Au2AgIn2Sn (P-4m2), -1.5% biaxial strain in the (001) plane
functional: HSE12s
remark: without LO-TO splitting
highest zone-center phonon: 148 cm⁻¹

Ta-Ag-Ga compound TaAgGa (P4/nmm)
functional: PET-MAD-S 1.6 (machine-learned potential)
remark: without LO-TO splitting
highest zone-center phonon: 180 cm⁻¹

neodymium nickel silicide (NdNiSi3) (I4mm)
functional: SevenNet-0 (machine-learned potential)
remark: without LO-TO splitting
highest zone-center phonon: 377 cm⁻¹

YPt2Ge2 (P4/nmm)
functional: DFT (PBEsol)
remark: without LO-TO splitting
highest zone-center phonon: 266 cm⁻¹

GaSnAsO6 (P-31c)
functional: DFT (r2SCAN)
remark: without LO-TO splitting
highest zone-center phonon: 758 cm⁻¹

Ba-Zn-In compound Ba2ZnIn (P4/mmm)
functional: DFT (PBEsol)
remark: without LO-TO splitting
highest zone-center phonon: 104 cm⁻¹

Ge2Si5C (Pmm2)
functional: GFN1-xTB (tight binding)
remark: without LO-TO splitting
highest zone-center phonon: 656 cm⁻¹

ordered Cd0.4Hg0.6Se (R3m)
functional: DFT (PBEsol)
remark: without LO-TO splitting
highest zone-center phonon: 187 cm⁻¹

CoAl2TeO8 (Cmmm)
functional: PET-OMat-S (machine-learned potential)
remark: without LO-TO splitting
highest zone-center phonon: 792 cm⁻¹

barium palladium aluminum silicide (BaPdAlSi2) (I-4m2)
functional: DFT (PBEsol)
remark: without LO-TO splitting
highest zone-center phonon: 348 cm⁻¹

Ta4FeCo (I422)
functional: hybrid DFT (HSE06)
remark: without LO-TO splitting
highest zone-center phonon: 277 cm⁻¹

strontium copper oxide (Sr2Cu3O5) (Cmmm)
functional: DFT (r2SCAN)
remark: without LO-TO splitting
highest zone-center phonon: 572 cm⁻¹

Ru4RhAl5 (P4/m)
functional: PET-OMAD-S (machine-learned potential)
remark: without LO-TO splitting
highest zone-center phonon: 351 cm⁻¹

ordered Sn0.625Si0.375 (Cm)
functional: DFT (r2SCAN)
remark: without LO-TO splitting
highest zone-center phonon: 347 cm⁻¹

strontium nickel copper silicide (Sr2NiCu3Si2) (P3m1)
functional: MACE-MPA-0 (machine-learned potential)
remark: without LO-TO splitting
highest zone-center phonon: 313 cm⁻¹

yttrium scandium gold germanide (YScAu2Ge2) (P3m1), +1.6% (0001) biaxial strain, out-of-plane dimension fixed
functional: DFT (PBEsol)
remark: without LO-TO splitting
highest zone-center phonon: 226 cm⁻¹